Simulation summary

Calculations on a neutral La vacancy defect (Vac<sub>La</sub>) (site 1 of 2) in La<sub>8</sub>Si<sub>5</sub>As in I-4, #82 (28-atom cell, from the pure elements) with DFT-PBEsol yield an energy of formation of 3.00 eV.

Calculations on a neutral Ti vacancy defect (Vac<sub>Ti</sub>) (site 2 of 2) in HfTi<sub>4</sub>C<sub>5</sub> in C2/m, #12 (30-atom cell, from the pure elements) with r2SCAN+SOC (remark: doubtful: it includes the strain energy of another functional's geometry) yield an energy of formation of 9.34 eV.

With DFT-r2SCAN, we obtain for a neutral sulfur vacancy defect in wurtzite-stannite Ag2ZnGeS4 (site 2a at 0 0.38 0.84, S-rich) an energy of formation of 1.69 eV.

With SevenNet-0 (machine-learned potential), we obtain for a neutral Sc vacancy defect (Vac<sub>Sc</sub>) in scandium oxyorthosilicate (Sc<sub>2</sub>SiO<sub>5</sub>) in I4<sub>1</sub>/amd, #141 (32-atom cell, from the pure elements) an energy of formation of 12.64 eV.